Simulation summary

Q: What does r2SCAN+U+rVV10 give for KCoIrCl6 (space group C2)?
A: The magnitude of the Co spin magnetic moment with spin-orbit coupling is 2.67 μ_B and the net spin moment with SOC is 3.00 μB per formula unit.

Q: What does r2SCAN+U give for CrAsO4 (space group Imma, orthorhombic)?
A: The formation energy relative to the convex hull is 17 meV atom⁻¹ and the mass per unit volume is 4.13 g/cc.

Task: estimate the HSE06 result for HgCdSe2 (space group Pmn2_1, orthorhombic).
Answer: calculated band gap Eg 0.6 eV

Q: What does HSE06+D3 give for HgP2 (space group P6_3/mmc, hexagonal) (+3% (0001) biaxial strain, out-of-plane dimension fixed) (remark: doubtful: two programs disagree under rev-vdW-DF2)?
A: The E(ε) − E(0) is 16.02 meV atom⁻¹.

Task: estimate the r2SCAN + spin-orbit coupling result for holes in Tl2ZrS3 (space group P2_1/m, monoclinic) (remark: The undoped crystal's own electrons and holes change the coefficient by 10 μV/K or more up to 10¹⁸ per cm³ at 900 K, and the second set's often at heavier doping and lower temperature too. Those values hang on the gap, and on giving electrons and holes the same relaxation time. r2SCAN usually makes a gap too narrow. HSE06 gives these bands a gap of 1.31 eV).
Answer: thermoelectric power at 900 K and a carrier density of 1e+18 cm⁻³ 524 μV/K, thermoelectric power at 900 K and a carrier density of 1e+19 cm⁻³ 368 μV/K, thermoelectric power at 900 K and a carrier density of 1e+20 cm⁻³ 183 μV/K and thermoelectric power at 900 K and a carrier density of 1e+21 cm⁻³ 67 μV/K

Q: What does PBEsol give for La3Cu2 (space group Fmmm)?
A: The N(E) within ~0.4 eV of EF is 1.103 states/eV per atom.

Task: estimate the HSE06 result for the Mg 2p3/2 core level of Cu2MgO4 (space group I41/a).
Answer: binding energy relative to the valence band maximum 47.00 eV

Q: What does HSE06 give for CsRbBe2Br6 (space group C2/c)?
A: The calculated band gap Eg is 5.7 eV.

Q: What does r2SCAN give for AgHf2O3(BO3) (space group C2/c)?
A: The net magnetization is 0.0 Bohr magnetons per atom.

Q: What does r2SCAN+rVV10 give for CClF3 (space group Cmc21)?
A: The mean atomic volume is 15 A^3/atom.

Q: What does r2SCAN give for CaRu2O5 (space group Pbam, orthorhombic)?
A: The net magnetization is 0.0 Bohr magnetons per atom.

Q: What does r2SCAN give for Sr2PdZn3 (space group Fmmm)?
A: The electric field gradient (EFG) Vzz at palladium nuclei is 6.44 ×10²¹ V/m², the quadrupole asymmetry parameter for palladium is 0.12, the absolute value of eQV_zz/h at the palladium nucleus is 103 MHz and the Pd NQR frequency ν_NQR (highest line) is 30.7 MHz.

Task: estimate the HSE06 result for a (100) slab of cubic Pb2MgWO6 (top layer half a plane of Pb2O2, then MgWO4, from the bulk band edges).
Answer: surface ionization potential (IP) 6.2 eV

Task: estimate the HSE06 result for CrSCl (space group Pmmn).
Answer: calculated band gap Eg 1.9 eV

Task: estimate the r2SCAN result for Sr2Mg2P3 (space group C2/m) (at 300 K).
Answer: lattice heat conductivity 3.3 W/m·K, isotopically pure lattice thermal conductivity 3.3 W/m·K, lattice contribution to the thermal conductivity with 100 nm grains 2.2 W/m·K, lattice thermal diffusivity (D_lat) 2.1 mm²/s, constant-volume heat capacity 1.57 MJ/(m³ K) and heat-capacity-weighted anharmonic linewidth (% of frequency) 1.6

Task: estimate the r2SCAN with HSE06 band edges result for nitrogen on the oxygen site in CaGa2O4 (space group Pna2_1, orthorhombic) (on the 4a site, fractional coordinates 0.09, 0.13, 0.52).
Answer: (+3/+2) charge transition level above the VBM 1.09 eV, (+3/+2) charge transition level below the CBM 3.78 eV, (0/-1) charge transition level above the VBM 2.77 eV and (0/-1) charge transition level below the CBM 2.10 eV

Q: What does r2SCAN + spin-orbit coupling give for electrons in BiGaZrO5 (space group C2/c, monoclinic)?
A: The thermoelectric power at 600 K and a carrier density of 1e+18 cm⁻³ is -698 μV/K, the thermoelectric power at 600 K and a carrier density of 1e+19 cm⁻³ is -500 μV/K, the thermoelectric power at 600 K and a carrier density of 1e+20 cm⁻³ is -304 μV/K and the thermoelectric power at 600 K and a carrier density of 1e+21 cm⁻³ is -124 μV/K.

Task: estimate the r2SCAN+D3(BJ) result for C2HgN2S2 (space group C2/m, monoclinic).
Answer: min. optical phonon freq. at Γ (imag. as negative) 30.41 cm-1

Task: estimate the r2SCAN result for YAuIn (space group P63/mmc).
Answer: Y 4d orbital occupancy per atom 2.2, band center ε_4d − EF of occupied Y states -2.71 eV, Au 5d orbital occupancy per atom 9.6, band center ε_5d − EF of occupied Au states -5.05 eV, In 5s orbital occupancy per atom 1.2 and band center ε_5s − EF of occupied In states -5.69 eV

Q: What does HSE06 + spin-orbit coupling give for CaSn2S3 (space group I4/mmm)?
A: The intrinsic Seebeck coefficient at 300 K is 231 μV/K, the intrinsic Seebeck coefficient at 600 K is 109 μV/K and the intrinsic Seebeck coefficient at 900 K is 73 μV/K.

Q: What does r2SCAN give for Tl2SrPbBr6 (space group R3, rhombohedral) (remark: doubtful)?
A: The hole effective mass (harmonic mean over directions) is 1.517 mₑ.

Task: estimate the r2SCAN result for Os3CuAl6 (space group P4/mmm, tetragonal).
Answer: G 125 GPa and Young modulus 309 GPa

Task: estimate the r2SCAN+rVV10 result for Ag and Mg on each other's sites in AgMg2AlTe4 (space group I-42m, tetragonal) (charge: 0).
Answer: swap energy ΔE_swap for two nearby atoms 0.32 eV

Task: estimate the r2SCAN result for Sc3Au2 (space group P4/mbm).
Answer: scandium 3d density of states at the Fermi energy per eV per scandium atom 1.14 and gold 5d density of states at the Fermi energy per eV per gold atom 0.060

Q: What does r2SCAN+U give for the (100) surface of NaFeMo2O8 (space group C2/c) (ending in O over MoO and O)?
A: The μ_loc (topmost Fe atoms) is 3.86 μ_B.

Q: What does r2SCAN+U give for Cu9Ta16O48 (space group Fmmm, orthorhombic)?
A: The net magnetization is 0.1 Bohr magnetons per atom.

Task: estimate the SOGGA11 result for SrAgPO4 (space group Cmcm, orthorhombic).
Answer: calculated band gap Eg 2.8 eV

Task: estimate the LDA result for Zr2Ga (space group I4/mcm, tetragonal).
Answer: N(E) within ~0.4 eV of EF 1.106 states/eV per atom

Task: estimate the r2SCAN+rVV10 with HSE06 band edges result for the tetragonal Sr4As2O(001)/tetragonal Ga2AsP(001) [zincblende (100)] heterointerface.
Answer: VBO (Sr4As2O relative to Ga2AsP) -0.41 eV and CBO (Sr4As2O relative to Ga2AsP) -0.42 eV

Task: estimate the r2SCAN+rVV10 with HSE06 band edges result for C on Sb's site in Ca2AuSb (space group Fm-3m).
Answer: (0/-1) charge transition level above the VBM 0.00 eV and (0/-1) charge transition level below the CBM 0.36 eV

Task: estimate the HSE06 result for Hf on Zr's site next to a vacancy of Zr in monoclinic ZrO2 (space group P21/c) (remark: the host may rearrange around Hf_Zr–v_Zr(-1); Hf_Zr–v_Zr can rearrange into a lower defect).
Answer: (-1/-4) charge transition level above the VBM 2.00 eV and (-1/-4) charge transition level below the CBM 3.21 eV

Q: What does r2SCAN give for CrCo7 (space group P-6m2)?
A: The free-carrier plasma energy without interband screening is 4.37 eV, the minimum unscreened plasma energy over polarizations is 3.65 eV, the position of the lowest plasmon resonance is 12.09 eV, the LSPR quality factor −ε′/ε″ (λ = 633 nm) is 0.16, the solar absorptance of an opaque sample is 31 % and the luminous transmittance of a 10 nm thick film is 11 %.